r²SCAN predicts that rhombohedral perovskite LaNiO$_3$ has a conventional cell volume (hexagonal axes) of 333.5 Å³, a number of atoms in the cell of 30 and a volume per atom of 11.12 Å³. r2SCAN+rVV10 gives Li$_6$VAt$_8$ [#225] a conventional cell volume of 1836 Å³ and a number of atoms in the cell of 60. r2SCAN+rVV10 gives Na$_4$SnSe$_4$ [#114] a unit cell volume of 475.2 Å³, a number of formula units Z of 2 and a volume per atom of 26.40 Å³. r²SCAN gives CaFeOSe [#62] a unit-cell volume of 300.5 Å³ and a number of atoms in the cell of 16. r²SCAN predicts that Zr$_4$Cu$_3$Ni$_5$Sn$_4$ [#215] has a unit cell volume of 251.4 Å³ and a number of atoms in the cell of 16. r²SCAN predicts that bct5 Si [#139] has a unit cell volume of 69.88 Å³, a number of atoms in the cell of 4 and a volume per atom of 17.47 Å³. r²SCAN predicts that Pt$_2$Ga$_2$Ge [#194] has a unit-cell volume of 172.0 Å³ and a number of atoms in the cell of 10. PET-OMat-S+D3(BJ) (machine-learned potential) predicts that 2H-SnS$_2$ [#164] has a volume of the conventional unit cell of 67.82 Å³ and a number of atoms in the cell of 3. MACE-MPA-0 (machine-learned potential) gives Sr$_3$AlNbO$_7$ [#107] a cell volume V of 330.7 Å³ and a number of formula units Z of 2. r²SCAN predicts that K$_2$LiYH$_6$ [#225] has a cell volume (40 atoms) of 622.8 Å³. PBEsol predicts that La$_2$AlTaO$_7$ [#65] has a unit-cell volume (Z = 2) of 307.8 Å³. r2SCAN+rVV10 predicts that Ba$_3$La$_3$YTe$_8$ [#166] has a volume of the conventional unit cell (hexagonal axes) of 1773 Å³, a number of formula units Z of 3 and a volume per atom of 39.40 Å³. LDA gives NaPbI$_3$ [#221] a cell volume V (Z = 1) of 228.5 Å³. r²SCAN predicts that ScTi$_2$O$_3$ [#189] has a cell volume V (Z = 1) of 64.62 Å³. HSE06 predicts that In$_2$Sc$_3$GaN$_6$ [#6] has a unit-cell volume (12 atoms) of 137.5 Å³. PBE gives Cs$_2$YScO$_4$ [#36] a unit cell volume (32 atoms) of 791.0 Å³. SevenNet-0 (machine-learned potential) predicts that Sr$_3$As$_4$ [#43] has a volume of the conventional unit cell (56 atoms) of 1651 Å³. r²SCAN gives Cu$_2$SnSiO$_6$ [#25] (remark: not the ground state; doubtful: it relaxed to a cell whose proportions differ from the given one's by over 8%) a volume of the unit cell of 121.2 Å³, a number of atoms in the cell of 10 and a volume per atom of 12.12 Å³. r2SCAN+rVV10 predicts that Pb$_5$Te$_3$I$_4$ [#2] has a volume of the conventional unit cell of 475.3 Å³, a number of atoms in the cell of 12 and a volume per atom of 39.61 Å³. PBEsol gives Al2GaIn [Pm] a cell volume of 153.2 Å³ and a number of formula units Z of 2. MACE-MPA-0 (machine-learned potential) gives CdZr3N [Pmmm] a cell volume V (5 atoms) of 93.82 Å³ and a volume per atom of 18.76 Å³. r²SCAN predicts that NiAg$_8$In$_5$ [#38] has a unit-cell volume of 520.3 Å³ and a number of atoms in the cell of 28. GFN1-xTB (tight binding) predicts that W$_2$Mo$_2$S$_5$Se$_3$ [#6] has a volume of the unit cell (12 atoms) of 216.1 Å³ and a volume per atom of 18.01 Å³. r2SCAN+D3(BJ) predicts that LiSe$_2$NbO$_7$ [#63] has a cell volume V (Z = 4) of 579.3 Å³. PET-OMat-S (machine-learned potential) gives Ba2Ca2ZnCd [Amm2] a cell volume of 489.9 Å³ and a number of formula units Z of 2. r²SCAN gives AlTlRbCsS4 [C2, No. 5] a volume of the unit cell (16 atoms) of 519.0 Å³. PBE predicts that Li$_2$BiSbS$_4$ [#51] has a cell volume V of 336.8 Å³ and a number of formula units Z of 2. HISS+SOC gives Nb$_8$Ni$_3$Ru [#12] (remark: doubtful: it relaxed to a cell whose proportions differ from the given one's by over 8%) a volume of the unit cell of 373.0 Å³ and a number of atoms in the cell of 24. GFN1-xTB (tight binding) gives InAlPAs [R3m] a volume of the conventional unit cell (hexagonal axes) of 283.0 Å³, a number of atoms in the cell of 12 and a volume per atom of 23.58 Å³. LDA gives CaF$_2$ [#136] a volume of the unit cell (Z = 2) of 91.42 Å³. PET-OMat-S (machine-learned potential) gives EuNiCu$_2$ [#160] a volume of the unit cell (hexagonal axes, Z = 3) of 219.2 Å³. vdW-DF-C09 predicts that Hg6SSe4Te [P3m1] has a conventional cell volume of 344.8 Å³, a number of formula units Z of 1 and a volume per atom of 28.73 Å³.